[r2SCAN+DMFT at 600 K with a fixed double counting, paramagnetic] V₂CAs MAX phase: DMFT gap in the paramagnetic phase = 0.0 eV, mass enhancement m*/m from DFT+DMFT = 1.21, Sommerfeld constant per formula unit calculated within DMFT = 7.7 mJ/(mol K²), largest equal-time local moment along one axis in DMFT = 1.77 μ_B, maximum persistent local magnetic moment along one axis in the paramagnetic state (DMFT) = 0.12 μ_B; vs lab value: band gap = 0 eV (MAX phase, a metal, no gap), Sommerfeld coefficient = 11.68 mJ/(mol K²) (MAX phase, low-temperature heat capacity)